DFT results

According to r²SCAN, Cu<sub>4</sub>Au<sub>4</sub>Zn<sub>3</sub> (Immm, no. 71) has a states at Fermi level with spin-orbit coupling of 0.27 per eV per atom.
At the r²SCAN level, rock-salt lithium chloride (Fm-3m, no. 225) shows a gap slope with pressure of 180 meV/GPa, a theoretical gap slope with log volume of -6.28 eV, a theoretical least direct gap slope with log volume of -6.28 eV and a hydrostatic bulk modulus of 34.8 GPa. Measurements on it find a bulk modulus of 31.53 GPa (rock salt, single crystal, from stiffness constants).
According to HSE06, ZnGa4As4S (R3m) has a theoretical band gap of 1.43 eV.
At the r2SCAN+rVV10 with HSE06 band edges level, S substituting for F in PNF<sub>2</sub> (Cmc2<sub>1</sub>, no. 36) shows a unpaired electrons (charge +1) of 0.00, a unpaired electrons (charge 0) of 1 and a unpaired electrons (charge -1) of 0.00.
According to HSE06, Sb substituting for Se in Cd<sub>4</sub>AsSe<sub>2</sub>I (I-42m, no. 121) (1/8 substitution) has a theoretical widest gap near the Fermi level of 0.941 eV and a theoretical gap between filled and empty levels of 0.000 eV.
According to r2SCAN+rVV10, AgS2O6F2 (P-1) has a magnetic moment of 0.00 μB/atom.
At the PBEsol level, Zr5Se4 (I4/m) (-2% uniaxial strain along [110]) shows a density of states within about 0.2 eV of the Fermi level of 0.609 states/eV per atom, an energy relative to the unstrained cell of 2.499 meV/atom and a uniaxial stress, positive in tension of -1.819 GPa.
At the PBEsol level, BeZnGeTe4 (I-4) shows a lowest optical phonon at the zone centre (negative if imaginary) of 59.59 cm⁻¹.
According to r²SCAN, Y<sub>6</sub>NiZn<sub>5</sub> (Cmmm, no. 65) has a unscreened plasma energy of free electrons of 3.35 eV, a least unscreened plasma energy over polarisations of 3.06 eV, a lowest plasmon of 12.76 eV, a sunlight absorbed by an opaque piece of 47 %, a daylight through a 10 nm film of 29 % and a width of hyperbolic range of 0.00 eV.
At the r2SCAN+rVV10 level, tellurium disulfide (C2, no. 5) (temp. 300 K) shows a median free path (heat carriers) of 14 nm, a median speed (heat carriers) of 1.9 km/s and a median lifetime (heat carriers) of 7.0 ps.
According to r²SCAN, Hf7ZrO16 (I-4m2) has a mean Bader basin volume (Hf) of 9.7 Å³, a mean Bader basin volume (Zr) of 9.8 Å³ and a mean Bader basin volume (O) of 11.8 Å³.
At the SG4 level, CdMgSSe (Pmm2, no. 25) shows a volume of 25.3 Å³/atom.
According to r²SCAN, Mg<sub>2</sub>Pt<sub>9</sub>Bi (P4/mmm, no. 123) has a quadrupole coupling size (Bi) of 203 MHz and a highest NQR line (Bi) of 33.8 MHz.
According to HSE06, SrRuTeO<sub>6</sub> (P312, no. 149) (uniaxial strain ∥ [0001]: -1.6%) has a lowest optical phonon at the zone centre (negative if imaginary) of 125.0 cm⁻¹.
According to r2SCAN+rVV10, Ba2SiSe4 (Pnma) has a hole mass (along b) of 0.75 m_e, a hole mass (along c) of 1.1 m_e and a hole mass (along a) of 1.9 m_e.
According to PBEsol, LaNa<sub>2</sub>BiS<sub>4</sub> (P-1, no. 2) (uniaxial strain ∥ [001]: -3%) has an electron effective mass of 0.89 m_e.